Calculated properties

r²SCAN predicts that A15 V3Ni has a crystal density of 7.03 g/cm^3, an E_hull (compound itself excluded from the hull) of -41 meV per atom, a cohesive energy (E_coh) of 4.84 eV per atom and a DOS at EF of 0.96 per eV per atom. HSE predicts that the (111) facet of BaCuO2 (barium copper oxide) in Cmcm (terminated by a half-occupied layer of Cu, with O beneath, from the bulk band edges) has a surface ionization potential of 5.77 eV. r²SCAN predicts that the Co-Ir compound Co4Ir3 in I4/mmm has a Co 3d orbital occupancy per atom of 7.6, a mean energy of the filled cobalt 3d states measured from the Fermi level of -3.22 eV, an Ir 5d orbital occupancy per atom of 8.0 and a mean energy of the filled iridium 5d states measured from the Fermi level of -3.67 eV. r²SCAN predicts that CuNbF6 in Fm-3m has a volume per atom of 16.8 A^3/atom. r²SCAN predicts that the Fe-Ni-Pt compound Fe3NiPt12 in P4/mmm has an intraband plasma frequency of 5.12 eV, a root-mean-square Fermi velocity of 4.64 ×10⁵ m/s, a ρλ of 10.3 ×10⁻¹⁶ Ω m², a smallest intraband plasma frequency of 4.61 eV, a max. plasma freq. of 5.36 eV and a product of bulk resistivity and mean free path (ρ0λ) along the optimal axis of 9.30 ×10⁻¹⁶ Ω m². r²SCAN gives the Ca-Sn compound CaSn4 in Cmcm a spectral width of the indefinite-permittivity range of 0.00 eV and a mean interband ε″ (800–2500 nm) of 66. r²SCAN gives tychite (Na6Mg2(CO3)4(SO4)) a sodium electric field gradient (Vzz) of 0.98 ×10²¹ V/m², an asymmetry parameter η of the Na EFG tensor of 0.52, an unsigned quadrupole coupling constant (QCC) of Na of 2.45 MHz, a highest Na NQR frequency of 1.28 MHz, a magnesium electric field gradient (Vzz) of 0.33 ×10²¹ V/m² and an asymmetry parameter η of the Mg EFG tensor of 0.00. r²SCAN gives Ba3Au2Sn3 in Cmcm a density of states at the Fermi level with spin-orbit coupling of 0.70 per eV per atom. Boltzmann equation in r²SCAN+U gives double perovskite Sr2NiMoO6 in I4/m a relative contribution of phonon coherences to the lattice thermal conductivity at 300 K (BTE, r2SCAN+U) of 16.54 % and a mean phonon Γ/ω at 300 K (r2SCAN+U BTE) of 3.50 %. r²SCAN+U predicts that the (101) surface of CaV3O8 in C2/m (ending in O over O and 2 O) has a site-projected magnetic moment of the outermost V atoms of 0.03 μB. r²SCAN+rVV10 predicts that K2AuAsI6 in R3 has a ΔE_hull of 55 meV per atom, a cohesive energy (E_coh) of 2.46 eV per atom, a crystal density of 4.79 g/cm^3 and a formation energy per atom including spin-orbit coupling of -0.697 eV per atom. r²SCAN predicts that MgZrTi in Cmcm has an average Bader volume of Mg of 10.5 Å3, an average Bader volume of Zr of 31.7 Å3 and an average Bader volume of Ti of 20.9 Å3.